Simulation summary

tetragonal intermetallic Y2Pd5Ga (I4mm)
functional: DFT (r2SCAN)
absorption of a small sphere in water (400 to 700 nm): 16 μm²/μm³
absorption of a small sphere in water (700 to 1350 nm): 4.5 μm²/μm³

monoclinic intermetallic Mg8AgSn2 (C2/m)
functional: DFT (r2SCAN)
absorption of a small sphere in water (400 to 700 nm): 9.0 μm²/μm³
absorption of a small sphere in water (700 to 1350 nm): 3.4 μm²/μm³

tetragonal ordered VW0.2Mo0.8 (P4/mmm)
functional: DFT (r2SCAN)
absorption of a small sphere in water (400 to 700 nm): 10 μm²/μm³
absorption of a small sphere in water (700 to 1350 nm): 4.2 μm²/μm³

orthorhombic intermetallic BaAgIn4 (Cmcm)
functional: DFT (r2SCAN)
absorption of a small sphere in water (400 to 700 nm): 15 μm²/μm³
absorption of a small sphere in water (700 to 1350 nm): 3.1 μm²/μm³

tetragonal intermetallic HfPd6Bi (P4/mmm)
functional: DFT (r2SCAN)
absorption of a small sphere in water (400 to 700 nm): 11 μm²/μm³
absorption of a small sphere in water (700 to 1350 nm): 3.9 μm²/μm³

monoclinic ordered In2Se2.5S0.5 (C2/m)
functional: r2SCAN+rVV10
absorption of a small sphere in water (400 to 700 nm): 4.7 μm²/μm³
absorption of a small sphere in water (700 to 1350 nm): 1.9 μm²/μm³

rhombohedral Pt2Cu2Ge (platinum copper germanide) (R-3m)
functional: DFT (r2SCAN)
absorption of a small sphere in water (400 to 700 nm): 21 μm²/μm³
absorption of a small sphere in water (700 to 1350 nm): 4.6 μm²/μm³

monoclinic In2GaF6 (indium gallium fluoride) (C2/m)
functional: DFT (r2SCAN)
absorption of a small sphere in water (400 to 700 nm): 28 μm²/μm³
absorption of a small sphere in water (700 to 1350 nm): 1.2 μm²/μm³

tetragonal TlCu4S3 (thallium copper sulfide) (P4/mmm)
functional: DFT (r2SCAN)
absorption of a small sphere in water (400 to 700 nm): 8.1 μm²/μm³
absorption of a small sphere in water (700 to 1350 nm): 4.8 μm²/μm³

cubic intermetallic Sc2FeCu (Fm-3m)
functional: DFT (r2SCAN)
absorption of a small sphere in water (400 to 700 nm): 22 μm²/μm³
absorption of a small sphere in water (700 to 1350 nm): 4.4 μm²/μm³

orthorhombic intermetallic Fe2PdPt (Cmmm)
functional: DFT (r2SCAN)
absorption of a small sphere in water (400 to 700 nm): 14 μm²/μm³
absorption of a small sphere in water (700 to 1350 nm): 5.4 μm²/μm³

orthorhombic Ag4Sc3Ge2Si2 (Immm)
functional: DFT (r2SCAN)
absorption of a small sphere in water (400 to 700 nm): 12 μm²/μm³
absorption of a small sphere in water (700 to 1350 nm): 4.8 μm²/μm³

monoclinic intermetallic BaPt2In2 (C2/c)
functional: DFT (r2SCAN)
absorption of a small sphere in water (400 to 700 nm): 24 μm²/μm³
absorption of a small sphere in water (700 to 1350 nm): 6.1 μm²/μm³

rhombohedral plutonium monoselenide (R-3m)
functional: DFT (r2SCAN)
absorption of a small sphere in water (400 to 700 nm): 26 μm²/μm³
absorption of a small sphere in water (700 to 1350 nm): 7.6 μm²/μm³

SrAcPd2 (Amm2)
functional: DFT (r2SCAN)
absorption of a small sphere in water (400 to 700 nm): 20 μm²/μm³
absorption of a small sphere in water (700 to 1350 nm): 8.1 μm²/μm³

tetragonal intermetallic NbPd9Cu2 (P4/mmm)
functional: DFT (r2SCAN)
absorption of a small sphere in water (400 to 700 nm): 13 μm²/μm³
absorption of a small sphere in water (700 to 1350 nm): 3.5 μm²/μm³